DFT results

Within r2SCAN, a neutral Ge monovacancy (V$_{\mathrm{Ge}}$) in Hf$_{2}$GeSb [P6$_{3}$/mmc] (calculated in a cell of 32 atoms) is found to have an electronic DOS in a window of about ±0.4 eV centered on the Fermi energy of 0.477 states/eV per atom. Within r2SCAN, Fe2NiBe2Ga [P4/mmm] is found to have a cell volume per atom of 10.4 Å3/atom.